DFT results

DFT (PBEsol) run on V3Zn [P4/mmm] finished: elastic Debye temperature θD = 407.1 K
r2SCAN meta-GGA run on BaReH9 [Cmcm] finished: convex hull distance ΔE_hull = 0.0 meV/atom, E_coh per atom = 3.13 eV/atom, crystal density = 4.88 g/cm³, formation energy with SOC = -0.340 eV/atom; vs measured: BaReH9 (P63/mmc): density 4.86 g/cm³